Computed values

compound; symmetry; functional; lowest direct bandgap relative to the fundamental bandgap (one-shot GW with spin-orbit interaction) [eV]
Pb2ZrTiO6; I4mm; G0W0 from r2SCAN (with r2SCAN's spin-orbit coupling added); 0.23